DFT results

According to r2SCAN, PrRh2Ge2 (I4/mmm) has a mean Bader basin volume (Pr) of 19.9 Å³, a mean Bader basin volume (Rh) of 18.7 Å³ and a mean Bader basin volume (Ge) of 17.1 Å³.

At the r2SCAN+rVV10 level, AgPaSe3 (C2/m) shows an energy above hull of 36 meV/atom, a cohesive energy of 4.69 eV/atom, a density of 7.14 g/cm³ and a formation energy with spin-orbit coupling of -1.076 eV/atom.

At the r2SCAN level, YZrGa₃ (Cmcm, No. 63) shows a permittivity at 633 nm (ε1) of 2.4 and a permittivity at 633 nm (ε2) of 16.

At the r2SCAN level, stoiberite (Cu₅V₂O₁₀) shows a net magnetic moment of 0.06 μB per atom.

According to r2SCAN, α-La₂W₂O₉ (temperature: 600 K) has a frequency below which heat is carried (50%) of 55 cm-1 and a frequency below which heat is carried (90%) of 413 cm-1.

According to r2SCAN, NaBiWMoO8 (I-4) has an electrons per atom (filled shells, Mo 4d) of 3.4, a band centre from the valence band top (filled shells, Mo 4d) of -4.22 eV, an electrons per atom (filled shells, O 2p) of 4.8 and a band centre from the valence band top (filled shells, O 2p) of -2.59 eV.

According to r2SCAN, palladinite (PdO) (temperature: 600 K) has a median free path (heat carriers) of 49 nm, a median speed (heat carriers) of 3.0 km/s and a median lifetime (heat carriers) of 13 ps.

At the r2SCAN level, Y₂Zn₁₂Al₅ (R-3m, No. 166) shows a field gradient Vzz (Y) of 0.54 ×10²¹ V/m² and a field gradient's asymmetry (Y) of 0.00.

At the r2SCAN level, Sr3Ga2Al3 (P63/mmc) shows a colour CIELAB (L*) of 79, a colour CIELAB (a*) of -1, a colour CIELAB (b*) of 3 and a colour CIELAB (C*) of 3.

At the HSE06+BSE level, a 2D sheet of Pt₃PdSe₈ (R-3m, No. 166) (1L nanosheet) shows a binding energy of the lowest direct exciton of 0.477 eV and an energy of the lowest bright exciton of 1.203 eV.

According to r2SCAN+rVV10, RbBaSb (P6₃/mmc, No. 194) has an elastic constant (C11) of 48.2 GPa, an elastic constant (C12) of 21.8 GPa, an elastic constant (C13) of 10.8 GPa, an elastic constant (C33) of 43.9 GPa and an elastic constant (C44) of 18.5 GPa.

According to r2SCAN+SOC, BaMg₂Ge₂ (I4/mmm, No. 139) (remark: doubtful: it includes the strain energy of another functional's geometry) has a formation energy of -0.56 eV per atom.

According to r2SCAN, CaNiRuAs₂ (I-4m2, No. 119) has a field gradient Vzz (Ca) of -0.51 ×10²¹ V/m², a field gradient's asymmetry (Ca) of 0.00, a quadrupole coupling size (Ca) of 0.499 MHz, a highest NQR line (Ca) of 0.107 MHz, a field gradient Vzz (Ni) of 0.69 ×10²¹ V/m² and a field gradient's asymmetry (Ni) of 0.00.

According to r2SCAN, Hf₃PdAu₂Al₃ (P-62m, No. 189) has a volume of 17.8 Å³ per atom.

According to r2SCAN+U+rVV10, CoH₂Br₂ (C2/m, No. 12) has a nearest neighbours (H–H) of 0.74 Å and a nearest neighbours (Co–Br) of 2.60 Å.

At the r2SCAN level, NbMnRuIr (F-43m, No. 216) shows a nearest neighbours (Mn–Ru) of 2.69 Å, a nearest neighbours (Nb–Ir) of 2.69 Å and a nearest neighbours (Nb–Ru) of 2.69 Å.

At the r2SCAN level, Ag₂Sc₂PuS₆ (C2/m, No. 12) shows a net magnetic moment of 0.00 μB per atom.

At the r2SCAN level, ScHfPt₄Al₂ (P-6m2, No. 187) shows a unscreened plasma energy of free electrons of 4.51 eV, a least unscreened plasma energy over polarisations of 2.99 eV, a lowest plasmon of 13.86 eV, a sunlight absorbed by an opaque piece of 48 %, a daylight through a 10 nm film of 36 % and a width of hyperbolic range of 0.00 eV.

At the r2SCAN+rVV10 with HSE06 band edges level, interstitial Br (Brᵢ) in Rb₂(OH)Br (P2₁/m, No. 11) shows a transition level above valence band (+1/0) of 1.69 eV, a transition level below conduction band (+1/0) of 3.36 eV, a transition level above valence band (0/-1) of 1.84 eV and a transition level below conduction band (0/-1) of 3.21 eV.

At the r2SCAN+rVV10 level, C4H12Cl2FeO4 (P21/c) shows a rms displacement along one axis at 298 K (Fe) of 0.127 Å, a rms displacement along one axis at 298 K (H) of 0.211 Å, a rms displacement along one axis at 298 K (C) of 0.153 Å, a rms displacement along one axis at 298 K (O) of 0.155 Å and a rms displacement along one axis at 298 K (Cl) of 0.148 Å.

At the r2SCAN+rVV10 level, Li₂CePaTe₄ (P2/m, No. 10) shows a net magnetic moment of 0.00 μB per atom.

At the r2SCAN level, Cu₆Au₂Zn (C2/m, No. 12) shows a formation energy of 0.00 eV per atom.

At the r2SCAN level, Sr2Ag5Zn4 (Fmmm) shows a colour CIELAB (L*) of 90, a colour CIELAB (a*) of -2, a colour CIELAB (b*) of 9 and a colour CIELAB (C*) of 9.

At the HSE06 level, RbKCuBr₄ (P2₁/m, No. 11) shows a calculated least direct gap of 1.85 eV.